Computed values

With DFT (r2SCAN), we obtain for Be2STe (space group I-42d) a single-crystal elastic constant C13 of 49.26 GPa, a single-crystal elastic constant C33 of 127.7 GPa, a single-crystal elastic constant C44 of 67.97 GPa, a ν (Hill average) of 0.208, a polycrystalline longitudinal sound velocity of 6.030 km s⁻¹ and a vt (polycrystal) of 3.661 km s⁻¹.

Calculations on B₂PN (space group I4̄2d) with DFT (r2SCAN) yield a single-crystal elastic constant C13 of 115.0 GPa, a single-crystal elastic constant C33 of 483.8 GPa, a single-crystal elastic constant C44 of 264.9 GPa, a ν (Hill average) of 0.133, a calculated Vickers hardness (empirical relation) of 35.69 GPa and a polycrystalline longitudinal sound velocity of 13.18 km s⁻¹.